Simulation summary

r²SCAN run on Ba2LuAg5S6 (No. 12) finished: E_above_hull = 0.0 meV/atom, cohesive energy per atom = 4.11 eV atom⁻¹, ρ_calc = 6.09 g/cm^3